First-principles data

| formula | functional | shortest nearest-neighbor distance across the interface [Å] | interfacial dipole energy [eV] |
|---|---|---|---|
| orthorhombic Sr2Nb2O7(010) covered by hexagonal AlB2(10-11) | r²SCAN+rVV10 | 1.82 | 0.381 |